Computed values

crystal, space group, case, method, result
Ni3(O2)4, R-3, -, r²SCAN, largest local moment 1.39 μB; saturation magnetization 0.13 T; absolute value of the spin polarization at EF 38 %; E(lowest non-FM order) − E(FM) -20 meV per magnetic atom
lithium copper titanium telluride (LiCu3TiTe4), P-43m, "Bi(Te), 1 out of 16", r²SCAN, lattice parameter a 6.094 Å; ⟨d⟩ from the doped site to its 5 NNs 2.690 Å; volume change per atom 0.355 %
silver indium antimonide (AgInSb), Ima2, -, PET-OMAD-S (machine-learned potential), incompressibility 68 GPa
CaMnO3 (calcium manganese oxide), P6322, -, r2SCAN+U, average electron effective mass 6.30 m₀